Computed values

formula  symmetry  case  method  result
InNbO₄ (indium niobate)  P2/c  N substituting for O, at (x, y, z) = (0.29, 0.4, 0.06), Wyckoff 4g  HSE  emission width at 300 K (electron capture at charge 0) 0.73 eV
YC₆  R3̄m  fixed CaC₆ cell  LDA  theoretical band gap 0.00 eV